Calculations on La2NiRh4Ge3 in P-4m2 with DFT-r2SCAN yield an occupation n_4d per Rh atom of 8.4, an EF-referenced center of mass of the occupied Rh 4d partial DOS of -2.80 eV, an occupation n_4s per Ge atom of 1.4, an EF-referenced center of mass of the occupied Ge 4s partial DOS of -9.27 eV, an occupation n_4p per Ge atom of 2.8 and an EF-referenced center of mass of the occupied Ge 4p partial DOS of -3.53 eV.